Simulation summary

KNdTe₂ [R-3m] | r2SCAN+rVV10 | isochoric heat capacity (50 K) 53.6 J/(mol K) | isochoric heat capacity (100 K) 83.6 J/(mol K) | isochoric heat capacity (200 K) 95.2 J/(mol K) | isochoric heat capacity (298 K) 97.6 J/(mol K) | isochoric heat capacity (600 K) 99.2 J/(mol K) | isochoric heat capacity (1000 K) 99.6 J/(mol K)
MnSbSe4 [C2/m] | r2SCAN+rVV10 | isochoric heat capacity (50 K) 51.6 J/(mol K) | isochoric heat capacity (100 K) 103.8 J/(mol K) | isochoric heat capacity (200 K) 135.0 J/(mol K) | isochoric heat capacity (298 K) 142.8 J/(mol K) | isochoric heat capacity (600 K) 147.6 J/(mol K) | isochoric heat capacity (1000 K) 148.8 J/(mol K)